Computed values

| Formula | Symmetry | Theory | Result |
|---|---|---|---|
| ZnCd2MgO4 | Pmmm | r2SCAN meta-GGA | cell volume 92.51 Å³; number of formula units Z 1 |
| hexagonal germanium(IV) oxide | - | rigid-ion Morse (force field) | unit cell volume 149.6 Å³; number of atoms in the cell 9 |
| In4PtLa | Cmcm | r2SCAN meta-GGA | conventional cell volume 579.1 Å³; number of atoms in the cell 24 |
| Al3ScGaN5 | P1 | r2SCAN meta-GGA | cell volume 113.5 Å³; number of formula units Z 1 |